PET-MAD-S 1.6 (machine-learned potential) gives GaSc2N3 (No. 164) a volume of 10.6 Å3/atom.